* Ta2NbO7F [Cmmm, no. 65]: r²SCAN m*_DOS (electrons) 0.69 m_0, effective density of states at the conduction band edge at 300 K 1.4e+19 cm⁻³, energy offset of the second conduction band from the first 0.40 eV, hole effective mass 2.2 m_0, effective hole mass for density of states calculations 3.4 m_0, VB effective density of states at 300 K 1.6e+20 cm⁻³
* SrCdGe [Pnma, no. 62]: r²SCAN Fermi-level density of states 0.091 per eV per atom
* Pb2SnZnS4 [Pm]: MACE-MPA-0 (machine-learned potential) (remark: doubtful: it relaxed to a cell whose proportions differ from the given one's by over 8%) volume 29.4 A^3/atom
* HfMgO3/4H-SiC heterojunction: dielectric-dependent PBE0 (remark: a learned potential made the glass) calculated electronic band gap of the insulating layer 6.166 eV
* MgZn3O4 [Cm]: r²SCAN clamped-ion permittivity ε_∞ computed with the r2SCAN functional 3.82
* wurtzite copper monoiodide, electron transport: HSE06+SOC Seebeck coefficient at 600 K and a carrier concentration of 1e+18 cm⁻³ -375 μV K⁻¹, Seebeck coefficient at 600 K and a carrier concentration of 1e+19 cm⁻³ -188 μV K⁻¹, Seebeck coefficient at 600 K and a carrier concentration of 1e+20 cm⁻³ -59 μV K⁻¹
* V6Ga2C [I4/mmm, no. 139], (001) face, V-terminated, with 2 Ga beneath: r²SCAN work function Φ 3.80 eV
* Ba3Fe2WO9 [P-3m1, no. 164]: r2SCAN+U F_vib including zero-point energy at 50 K 56 meV atom⁻¹, F_vib including zero-point energy at 100 K 54 meV atom⁻¹, F_vib including zero-point energy at 200 K 43 meV atom⁻¹, F_vib including zero-point energy at 298 K 24 meV atom⁻¹, F_vib including zero-point energy at 600 K -75 meV atom⁻¹, F_vib including zero-point energy at 1000 K -261 meV atom⁻¹
* Sc2Se [I4/mmm]: r2SCAN+SOC mean density of states in a window of roughly ±0.2 eV centred on E_F 0.754 states/eV per atom
* Ti2PtCuAl2 [P-6m2, no. 187], (11-20) face, thickness t = 4.3 Å: r²SCAN work function Φ 4.69 eV
* Rb3NaTiO4 [P21/c, no. 14], (100) face, Rb-terminated, with O beneath: r²SCAN surface formation energy 0.32 J m⁻²
* CsTlMn2Cl6 [C2/c, no. 15]: r2SCAN+U+rVV10 volume 30.4 A^3/atom
* CdSc4C2S [P-6m2, no. 187], using the MgSc4C2S cell parameters: GGA-PBEsol average nearest-neighbour interatomic distance 2.460 angstrom, ⟨d⟩ from the Cd site to its 12 NNs 3.386 angstrom
* CaPd2Ge2 [P4/nmm, no. 129]: r²SCAN ħω_p 5.31 eV, root mean square (RMS) electron velocity on the Fermi surface 6.82 ×10⁵ m/s, bulk resistivity × electron mean free path 12.2 ×10⁻¹⁶ Ω m², min. plasma freq. 3.46 eV, max. plasma freq. 6.03 eV, ρ_0λ along the best axis 9.19 ×10⁻¹⁶ Ω m²
* PbSn3SeS3 [Amm2, no. 38]: SOGGA11 enthalpy of formation -0.38 eV/atom
* η-Cu2In [P63/mmc, no. 194]: rVV10 mean density of states in a window of roughly ±0.2 eV centred on E_F 0.174 states/eV per atom